Calculated properties

Q: What does r2SCAN meta-GGA give for ScHfPd₂ (P4/mmm)?
A: The distance to the convex hull is 45 meV per atom, the cohesion energy is 5.40 eV/atom, the density of states at the Fermi level is 0.79 per eV per atom, the band-structure Sommerfeld coefficient γ_band is 7.44 mJ/(mol K²), the ρ_calc is 10.05 g/cm3 and the E_form (SOC) is -0.753 eV/atom.